DFT results

[HSE06+SOC] Bi3(TeO6)(BO3) (P63), electrons as charge carriers: Seebeck coefficient (1e+18 cm⁻³ doping, 900 K) = -640 μV K⁻¹, Seebeck coefficient (1e+19 cm⁻³ doping, 900 K) = -442 μV K⁻¹, Seebeck coefficient (1e+20 cm⁻³ doping, 900 K) = -247 μV K⁻¹, Seebeck coefficient (1e+21 cm⁻³ doping, 900 K) = -72 μV K⁻¹
[r2SCAN+SOC] Ag5InF8 (C2/m), electrons as charge carriers (remark: The undoped crystal's own electrons and holes change the coefficient by 10 μV/K or more up to 10¹⁸ per cm³ at 900 K, and the second set's often at heavier doping and lower temperature too. Those values hang on the gap, and on giving electrons and holes the same relaxation time. r2SCAN usually makes a gap too narrow. HSE06 gives these bands a gap of 2.23 eV): Seebeck coefficient (1e+18 cm⁻³ doping, 900 K) = -435 μV K⁻¹, Seebeck coefficient (1e+19 cm⁻³ doping, 900 K) = -342 μV K⁻¹, Seebeck coefficient (1e+20 cm⁻³ doping, 900 K) = -164 μV K⁻¹
[HSE06+SOC] elpasolite Cs2NaInF6, electrons as charge carriers: Seebeck coefficient (1e+18 cm⁻³ doping, 900 K) = -558 μV K⁻¹, Seebeck coefficient (1e+19 cm⁻³ doping, 900 K) = -361 μV K⁻¹, Seebeck coefficient (1e+20 cm⁻³ doping, 900 K) = -176 μV K⁻¹
[r2SCAN+SOC] scandium orthoaluminate (P21/m), positive charge carriers (holes): Seebeck coefficient (1e+18 cm⁻³ doping, 900 K) = 874 μV K⁻¹, Seebeck coefficient (1e+19 cm⁻³ doping, 900 K) = 676 μV K⁻¹, Seebeck coefficient (1e+20 cm⁻³ doping, 900 K) = 477 μV K⁻¹, Seebeck coefficient (1e+21 cm⁻³ doping, 900 K) = 280 μV K⁻¹
[HSE06+SOC] LaIrGe3 (I4mm), positive charge carriers (holes): Seebeck coefficient (1e+18 cm⁻³ doping, 900 K) = 2 μV K⁻¹, Seebeck coefficient (1e+19 cm⁻³ doping, 900 K) = 2 μV K⁻¹, Seebeck coefficient (1e+20 cm⁻³ doping, 900 K) = 2 μV K⁻¹, Seebeck coefficient (1e+21 cm⁻³ doping, 900 K) = 3 μV K⁻¹
[HSE06+SOC] La3Ga4Cl (I4/mcm), electrons: Seebeck coefficient (1e+18 cm⁻³ doping, 900 K) = 1 μV K⁻¹, Seebeck coefficient (1e+19 cm⁻³ doping, 900 K) = 1 μV K⁻¹, Seebeck coefficient (1e+20 cm⁻³ doping, 900 K) = 1 μV K⁻¹, Seebeck coefficient (1e+21 cm⁻³ doping, 900 K) = 9 μV K⁻¹
[HSE06+SOC] In3AsP2 (Cc), electrons as charge carriers: Seebeck coefficient (1e+18 cm⁻³ doping, 900 K) = -306 μV K⁻¹, Seebeck coefficient (1e+19 cm⁻³ doping, 900 K) = -137 μV K⁻¹
[HSE06+SOC] YSc3O6 (P21/m), positive charge carriers (holes): Seebeck coefficient (1e+18 cm⁻³ doping, 900 K) = 685 μV K⁻¹, Seebeck coefficient (1e+19 cm⁻³ doping, 900 K) = 487 μV K⁻¹, Seebeck coefficient (1e+20 cm⁻³ doping, 900 K) = 290 μV K⁻¹, Seebeck coefficient (1e+21 cm⁻³ doping, 900 K) = 104 μV K⁻¹
[HSE06+SOC] Ba3Ti3O6(BO3)2 (P-62m), electrons as charge carriers: Seebeck coefficient (1e+18 cm⁻³ doping, 900 K) = -681 μV K⁻¹, Seebeck coefficient (1e+19 cm⁻³ doping, 900 K) = -483 μV K⁻¹, Seebeck coefficient (1e+20 cm⁻³ doping, 900 K) = -286 μV K⁻¹, Seebeck coefficient (1e+21 cm⁻³ doping, 900 K) = -96 μV K⁻¹
[r2SCAN+SOC] K2SbF5 (Cmcm), holes (remark: The holes are so heavy that they may hop rather than move in bands, which the calculation assumes): Seebeck coefficient (1e+18 cm⁻³ doping, 900 K) = 826 μV K⁻¹, Seebeck coefficient (1e+19 cm⁻³ doping, 900 K) = 628 μV K⁻¹, Seebeck coefficient (1e+20 cm⁻³ doping, 900 K) = 429 μV K⁻¹, Seebeck coefficient (1e+21 cm⁻³ doping, 900 K) = 229 μV K⁻¹
[HSE06+SOC] diamond-cubic Ge (Fd-3m), holes: Seebeck coefficient (1e+18 cm⁻³ doping, 900 K) = 157 μV K⁻¹, Seebeck coefficient (1e+19 cm⁻³ doping, 900 K) = 372 μV K⁻¹, Seebeck coefficient (1e+20 cm⁻³ doping, 900 K) = 200 μV K⁻¹, Seebeck coefficient (1e+21 cm⁻³ doping, 900 K) = 77 μV K⁻¹
[HSE06+SOC] BiSbTe2S (R3m), electrons as charge carriers: Seebeck coefficient (1e+19 cm⁻³ doping, 900 K) = -134 μV K⁻¹, Seebeck coefficient (1e+20 cm⁻³ doping, 900 K) = -112 μV K⁻¹
[HSE06+SOC] silicon ditelluride (P21/c), positive charge carriers (holes): Seebeck coefficient (1e+18 cm⁻³ doping, 900 K) = 620 μV K⁻¹, Seebeck coefficient (1e+19 cm⁻³ doping, 900 K) = 431 μV K⁻¹, Seebeck coefficient (1e+20 cm⁻³ doping, 900 K) = 252 μV K⁻¹, Seebeck coefficient (1e+21 cm⁻³ doping, 900 K) = 118 μV K⁻¹
[HSE06+SOC] Cu4Al (P213), positive charge carriers (holes): Seebeck coefficient (1e+18 cm⁻³ doping, 900 K) = 3 μV K⁻¹, Seebeck coefficient (1e+19 cm⁻³ doping, 900 K) = 3 μV K⁻¹, Seebeck coefficient (1e+20 cm⁻³ doping, 900 K) = 3 μV K⁻¹, Seebeck coefficient (1e+21 cm⁻³ doping, 900 K) = 4 μV K⁻¹
[r2SCAN+SOC] YAB (YAl3(BO3)4) (R32), electrons: Seebeck coefficient (1e+18 cm⁻³ doping, 900 K) = -789 μV K⁻¹, Seebeck coefficient (1e+19 cm⁻³ doping, 900 K) = -591 μV K⁻¹, Seebeck coefficient (1e+20 cm⁻³ doping, 900 K) = -392 μV K⁻¹, Seebeck coefficient (1e+21 cm⁻³ doping, 900 K) = -189 μV K⁻¹
[HSE06+SOC] SrGa4O7 (C2/c), positive charge carriers (holes): Seebeck coefficient (1e+18 cm⁻³ doping, 900 K) = 738 μV K⁻¹, Seebeck coefficient (1e+19 cm⁻³ doping, 900 K) = 539 μV K⁻¹, Seebeck coefficient (1e+20 cm⁻³ doping, 900 K) = 340 μV K⁻¹, Seebeck coefficient (1e+21 cm⁻³ doping, 900 K) = 130 μV K⁻¹
[r2SCAN+SOC] Y3NbO7 (P-1), holes: Seebeck coefficient (1e+18 cm⁻³ doping, 900 K) = 829 μV K⁻¹, Seebeck coefficient (1e+19 cm⁻³ doping, 900 K) = 631 μV K⁻¹, Seebeck coefficient (1e+20 cm⁻³ doping, 900 K) = 432 μV K⁻¹, Seebeck coefficient (1e+21 cm⁻³ doping, 900 K) = 237 μV K⁻¹
[r2SCAN+SOC] TaVO5 (P4/n), positive charge carriers (holes): Seebeck coefficient (1e+18 cm⁻³ doping, 900 K) = 841 μV K⁻¹, Seebeck coefficient (1e+19 cm⁻³ doping, 900 K) = 643 μV K⁻¹, Seebeck coefficient (1e+20 cm⁻³ doping, 900 K) = 444 μV K⁻¹, Seebeck coefficient (1e+21 cm⁻³ doping, 900 K) = 247 μV K⁻¹
[r2SCAN+SOC] MgAs2 (I4122), electrons as charge carriers: Seebeck coefficient (1e+18 cm⁻³ doping, 900 K) = -501 μV K⁻¹, Seebeck coefficient (1e+19 cm⁻³ doping, 900 K) = -317 μV K⁻¹, Seebeck coefficient (1e+20 cm⁻³ doping, 900 K) = -193 μV K⁻¹
[r2SCAN+SOC] Ba2ZrTiO6 (Fm-3m), positive charge carriers (holes): Seebeck coefficient (1e+18 cm⁻³ doping, 900 K) = 854 μV K⁻¹, Seebeck coefficient (1e+19 cm⁻³ doping, 900 K) = 656 μV K⁻¹, Seebeck coefficient (1e+20 cm⁻³ doping, 900 K) = 457 μV K⁻¹, Seebeck coefficient (1e+21 cm⁻³ doping, 900 K) = 259 μV K⁻¹
[HSE06+SOC] beryllium telluride (F-43m), electrons as charge carriers: Seebeck coefficient (1e+18 cm⁻³ doping, 900 K) = -640 μV K⁻¹, Seebeck coefficient (1e+19 cm⁻³ doping, 900 K) = -442 μV K⁻¹, Seebeck coefficient (1e+20 cm⁻³ doping, 900 K) = -250 μV K⁻¹, Seebeck coefficient (1e+21 cm⁻³ doping, 900 K) = -100 μV K⁻¹
[r2SCAN+SOC] lead(II) selenite (P21/m), positive charge carriers (holes): Seebeck coefficient (1e+18 cm⁻³ doping, 900 K) = 733 μV K⁻¹, Seebeck coefficient (1e+19 cm⁻³ doping, 900 K) = 535 μV K⁻¹, Seebeck coefficient (1e+20 cm⁻³ doping, 900 K) = 337 μV K⁻¹, Seebeck coefficient (1e+21 cm⁻³ doping, 900 K) = 150 μV K⁻¹
[HSE06+SOC] BaLaCuTe2Se (Cmcm), holes: Seebeck coefficient (1e+18 cm⁻³ doping, 900 K) = 638 μV K⁻¹, Seebeck coefficient (1e+19 cm⁻³ doping, 900 K) = 443 μV K⁻¹, Seebeck coefficient (1e+20 cm⁻³ doping, 900 K) = 251 μV K⁻¹, Seebeck coefficient (1e+21 cm⁻³ doping, 900 K) = 92 μV K⁻¹
[r2SCAN+SOC] SrMg2CrN4 (Pmn21), electrons as charge carriers: Seebeck coefficient (1e+18 cm⁻³ doping, 900 K) = -838 μV K⁻¹, Seebeck coefficient (1e+19 cm⁻³ doping, 900 K) = -640 μV K⁻¹, Seebeck coefficient (1e+20 cm⁻³ doping, 900 K) = -441 μV K⁻¹, Seebeck coefficient (1e+21 cm⁻³ doping, 900 K) = -244 μV K⁻¹
[HSE06+SOC] NaZn2(HPO4)(PO4) (P-1), holes (remark: The holes are so heavy that they may hop rather than move in bands, which the calculation assumes): Seebeck coefficient (1e+18 cm⁻³ doping, 900 K) = 840 μV K⁻¹, Seebeck coefficient (1e+19 cm⁻³ doping, 900 K) = 642 μV K⁻¹, Seebeck coefficient (1e+20 cm⁻³ doping, 900 K) = 444 μV K⁻¹, Seebeck coefficient (1e+21 cm⁻³ doping, 900 K) = 247 μV K⁻¹
[r2SCAN+SOC] Al2GeO5 (Cmcm), electrons as charge carriers: Seebeck coefficient (1e+18 cm⁻³ doping, 900 K) = -540 μV K⁻¹, Seebeck coefficient (1e+19 cm⁻³ doping, 900 K) = -344 μV K⁻¹, Seebeck coefficient (1e+20 cm⁻³ doping, 900 K) = -163 μV K⁻¹
[HSE06+SOC] BaZnGe (P63/mmc), positive charge carriers (holes): Seebeck coefficient (1e+18 cm⁻³ doping, 900 K) = -1 μV K⁻¹, Seebeck coefficient (1e+21 cm⁻³ doping, 900 K) = 38 μV K⁻¹
[r2SCAN+SOC] copper(I) tetracyanoborate (P-43m), positive charge carriers (holes) (remark: The holes are so heavy that they may hop rather than move in bands, which the calculation assumes): Seebeck coefficient (1e+18 cm⁻³ doping, 900 K) = 893 μV K⁻¹, Seebeck coefficient (1e+19 cm⁻³ doping, 900 K) = 695 μV K⁻¹, Seebeck coefficient (1e+20 cm⁻³ doping, 900 K) = 496 μV K⁻¹, Seebeck coefficient (1e+21 cm⁻³ doping, 900 K) = 297 μV K⁻¹
[r2SCAN+SOC] lanthanum gallium oxide (I4/mcm), positive charge carriers (holes): Seebeck coefficient (1e+18 cm⁻³ doping, 900 K) = 870 μV K⁻¹, Seebeck coefficient (1e+19 cm⁻³ doping, 900 K) = 672 μV K⁻¹, Seebeck coefficient (1e+20 cm⁻³ doping, 900 K) = 475 μV K⁻¹, Seebeck coefficient (1e+21 cm⁻³ doping, 900 K) = 286 μV K⁻¹
[r2SCAN+SOC] RuPSe (P21/c), electrons as charge carriers (remark: The undoped crystal's own electrons and holes change the coefficient by 10 μV/K or more up to 10¹⁹ per cm³ at 600 K and up to 10²⁰ at 900 K, and the second set's often at heavier doping and lower temperature too. Those values, of which some even have their sign reversed, hang on the gap, and on giving electrons and holes the same relaxation time. r2SCAN usually makes a gap too narrow. HSE06 gives these bands a gap of 0.81 eV): Seebeck coefficient (1e+18 cm⁻³ doping, 900 K) = 78 μV K⁻¹, Seebeck coefficient (1e+19 cm⁻³ doping, 900 K) = 24 μV K⁻¹, Seebeck coefficient (1e+20 cm⁻³ doping, 900 K) = -250 μV K⁻¹, Seebeck coefficient (1e+21 cm⁻³ doping, 900 K) = -163 μV K⁻¹
[HSE06+SOC] AgC3N2H6S (P-1), holes: Seebeck coefficient (1e+18 cm⁻³ doping, 900 K) = 808 μV K⁻¹, Seebeck coefficient (1e+19 cm⁻³ doping, 900 K) = 610 μV K⁻¹, Seebeck coefficient (1e+20 cm⁻³ doping, 900 K) = 411 μV K⁻¹, Seebeck coefficient (1e+21 cm⁻³ doping, 900 K) = 212 μV K⁻¹
[r2SCAN+SOC] HgZnS2 (I-42d), electrons: Seebeck coefficient (1e+18 cm⁻³ doping, 900 K) = -375 μV K⁻¹, Seebeck coefficient (1e+19 cm⁻³ doping, 900 K) = -193 μV K⁻¹, Seebeck coefficient (1e+20 cm⁻³ doping, 900 K) = -71 μV K⁻¹